monoclinic CsMgPO4 (cesium magnesium phosphate) in P2_1/c, no. 14 was studied in r2SCAN, where its vib. entropy (50 K) equals 28.0 J/(mol K), its vib. entropy (100 K) equals 64.4 J/(mol K), its vib. entropy (200 K) equals 121.1 J/(mol K), its vib. entropy (298 K) equals 165.2 J/(mol K), its vib. entropy (600 K) equals 262.5 J/(mol K) and its vib. entropy (1000 K) equals 344.4 J/(mol K).
Within r2SCAN+rVV10, orthorhombic BaLa2CuS4 in Cmcm, no. 63 is found to have an energy above the convex hull of 116 meV per atom, an E_coh of 5.49 eV atom⁻¹, a DOS at EF of 0.25 per eV per atom, a Sommerfeld constant without mass enhancement of 4.64 mJ/(mol K²) and a ρ of 5.04 g/cm^3.
Hf2CSe MAX phase was studied in r2SCAN, where its energy above the convex hull equals 0.0 meV per atom, its E_coh equals 7.02 eV atom⁻¹, its DOS at EF equals 0.15 per eV per atom, its Sommerfeld constant without mass enhancement equals 1.36 mJ/(mol K²), its ρ equals 11.73 g/cm^3 and its E_form (SOC) equals -1.304 eV atom⁻¹.
Within PBEsol+DMFT, cubic Ti6In2N in Fm-3m, no. 225 is found to have an electronic heat capacity coefficient of 51.327 mJ/(mol K²).